First-principles data

Task: estimate the GGA-PBEsol result for Ge5Sn (space group I-4m2).
Answer: cell volume V (12 atoms) 296.2 Å³